{"formula": "SnGeS₄", "sg": "P2/m, no. 10", "xc": "PBE+D3(BJ)", "unit cell volume [Å³]": 125.5, "number of formula units Z": 1}
{"formula": "Nb5VGe5", "sg": "I222", "xc": "r2SCAN", "unit cell volume (44 atoms) [Å³]": 708.4}